Simulation summary

Crystal; Symmetry; System; Method; Remark; Result
LaZn2PN4; I-42m; -; r2SCAN shifted to the HSE06 gap; -; "long-wavelength index of refraction 2.38; electronic dielectric constant 5.65; optical constant n at 589 nm 2.46; optical birefringence (λ → ∞) 0.092; birefringence at a wavelength of 589 nm 0.098; Abbe coefficient 24"
Ca5As4; Cmce; temperature: 300 K; r2SCAN+rVV10; -; "median MFP of heat-carrying phonons 18 nm; thermal-conductivity-weighted median phonon group velocity 2.6 km s⁻¹; median relaxation time of heat-carrying phonons 5.6 ps"
SrPd3Hf4O12; Im-3; -; DFT (r2SCAN); -; "band gap pressure coefficient 13.0 meV/GPa; calculated hydrostatic deformation potential of the gap (dE_g/dlnV) -2.81 eV; calculated V(∂E_g^dir/∂V) -2.84 eV; bulk modulus (K) 217 GPa"
RhPd2Pt; P4/mmm; -; DFT (r2SCAN); -; "absorptive part of the interband relative permittivity at 0.5 eV 154; absorptive part of the interband relative permittivity at 0.75 eV 99; absorptive part of the interband relative permittivity at 1 eV 53; absorptive part of the interband relative permittivity at 1.25 eV 41; absorptive part of the interband relative permittivity at 1.5 eV 34; absorptive part of the interband relative permittivity at 2 eV 22"
amorphous HfO2; -; interstitial Pt, mean over sites; hybrid DFT (HSE06); "this method missed its lab check; a learned potential made the glass"; "E_vert(+1→+2) referenced to the valence band maximum 0.84 eV; vertical charge transition level below the CBM, charge +1 to +2 4.78 eV; E_vert(+1→0) referenced to the valence band maximum 3.83 eV; vertical charge transition level below the CBM, charge +1 to 0 1.79 eV; E_vert(0→+1) referenced to the valence band maximum 0.94 eV; vertical charge transition level below the CBM, charge 0 to +1 4.68 eV"
SrPdAg4; P-6m2; -; r2SCAN+SOC; -; electronic density of states near the Fermi level (within about 0.2 eV) 0.275 states/eV per atom
La3Cu2O7; Cmcm; -; r2SCAN+U; -; compression modulus 147 GPa
YbRu2; P63/mmc; -; DFT (r2SCAN); -; electronic DOS at the Fermi energy 1.71 per eV per atom
V3Co5; Cmmm; -; DFT (r2SCAN); -; "V 3d projected DOS at the Fermi level (states/eV per V atom) 0.93; Co 3d projected DOS at the Fermi level (states/eV per Co atom) 0.40"
BaAu2P4; Fddd; S on P's site, in the growth that favours it most; r2SCAN with HSE06 band edges; -; "formation energy E_f of the defect with charge +1 for a Fermi level at the top of the valence band 1.57 eV; formation energy E_f of the defect with charge 0 for a Fermi level at the top of the valence band 2.25 eV; formation energy E_f of the defect with charge -1 for a Fermi level at the top of the valence band 3.19 eV"
ordered Cd0.8Zn0.2O; R3m; -; DFT (r2SCAN); without LO-TO splitting; highest-frequency Γ mode without LO–TO splitting 550 cm⁻¹
Sr4Pd5Zn3; P-6m2; -; DFT (r2SCAN); -; enthalpy of formation -0.56 eV atom⁻¹
Nb3RuCN2; Immm; -; HSE03; -; electronic density of states near the Fermi level (within about 0.2 eV) 0.502 states/eV per atom
Fe4Ni5Rh2; P-1; -; DFT (r2SCAN); -; "Fe 3d projected DOS at the Fermi level (states/eV per Fe atom) 0.56; Ni 3d projected DOS at the Fermi level (states/eV per Ni atom) 0.65; Rh 4d projected DOS at the Fermi level (states/eV per Rh atom) 0.63"
HfSi2O6; C222; under an applied pressure of 10 GPa; DFT-PBEsol; doubtful; hole effective mass m_h* harmonically averaged over directions 1.605 mₑ
RbGaZrBr6; P-31c; -; r2SCAN+rVV10 shifted to the HSE06 gap; -; "photon energy at which the direct absorption coefficient reaches 1 μm⁻¹ 2.94 eV; calculated E_onset − E_g 0.02 eV; photon energy at which the direct absorption coefficient reaches 10 μm⁻¹ 2.94 eV; coefficient of direct absorption for 589 nm light 0.00 per μm; ideal solar cell efficiency for a 0.5 μm thick absorber with direct absorption only 3.9 %"